Computed values

Task: estimate the optB88-vdW result for Se5 Sn3 Te1 [P3m1, trigonal].
Answer: unit cell volume (Z = 1) 256.0 Å³

Q: What does GGA-PBEsol give for Ti2V4MoWSi4 [Cm]?
A: The volume of the unit cell (24 atoms) is 328.3 Å³.